Computed values

We ran r2SCAN+rVV10 on Ag3CuIn4Te8 [P-4] and found that its bulk modulus is 46 GPa.

We ran PBEsol on ZrVNbSb [I4/mmm, tetragonal] (remark: without LO-TO splitting) and found that its top optical phonon is 236 cm⁻¹.

We ran PBE+D3 on Be3Al2Si6O18 [P6/mcc, hexagonal] and found that its electronic permittivity is 2.53.

We ran r2SCAN+rVV10 on Nb(110)/Bi2Se3(0001) and found that its shortest distance across is 2.53 Å and its interface dipole is -0.343 eV.

We ran r2SCAN+rVV10 on K2Na2CeS4 [C2/m] and found that its volume is 29 Å³ per atom.

When Ca2CoGe2 [C2/m, monoclinic] is calculated with r²SCAN, the field gradient Vzz (Co) is -5.21 ×10²¹ V/m², the field gradient's asymmetry (Co) is 0.49, the quadrupole coupling size (Co) is 52.9 MHz and the highest NQR line (Co) is 11.1 MHz.

When Sc3CuN [Cmcm, orthorhombic] is calculated with r²SCAN, the mean field temperature is 256 K, the Curie Weiss temperature is 256 K and the magnon bandwidth is 451 meV.

When NiMo5Ir2 [P-4m2] is calculated with MS1 (remark: doubtful: it includes the strain energy of another functional's geometry), the energy of formation is 0.0 eV per atom.

We ran r²SCAN on BaAg2O2 [I4_1/amd, tetragonal] and found that its highest polar longitudinal frequency is 570 cm-1.

When Co2Ga3 [P-3m1, trigonal] (+2% uniaxial strain along [0001]) is calculated with MS0, the density of states within about 0.2 eV of the Fermi level is 0.825 states/eV per atom.

When Cl on the Te site (next to 5 Ba and 1 Ca) in Ba3CaTe4 [Cmmm, orthorhombic] (1 in 16) is calculated with PET-OMat-S (machine-learned potential), the substitution energy is -0.9 eV.

We ran r²SCAN on RbBrO3 [R3m] and found that its largest longitudinal e is 0.60 C/m², its largest longitudinal d is 24.1 pC/N, its largest shear d is 23.1 pC/N, its size of hydrostatic d is 18.6 pC/N, its largest longitudinal g is 390 mV m/N and its largest thickness coupling k2 is 20.9 %.

We ran r2SCAN+U on SrMg30FeO32 [P4/mmm, tetragonal] and found that its net moment is 0.1 μB per atom.

We ran r²SCAN on Ba2HfZrN4 [P4mm, tetragonal] (at 300 K) and found that its frequency below which heat is carried in 100 nm grains (50%) is 94 cm-1 and its frequency below which heat is carried in 100 nm grains (90%) is 448 cm-1.

In the lab, GaTe (monoclinic, C2/m) shows a hole mass of 1.34 m_e. When GaTe [R-3m, rhombohedral] is calculated with a calculation of effective masses (r2SCAN on HSE06+D3's structure, without spin-orbit coupling), the density-of-states mass of the electrons is 0.52 mₑ, the density-of-states mass of the holes is 0.34 mₑ, the mean hole mass is 0.23 mₑ, the electrons' least distance to the next band, among the states near their edge is 1.46 eV, the electron mass in the lightest direction is 0.21 mₑ and the electron mass in the heaviest direction is 0.23 mₑ.

When LaLuZrGa2 [I-4m2, tetragonal] is calculated with PBEsol (remark: without LO-TO splitting), the top optical phonon is 218 cm⁻¹.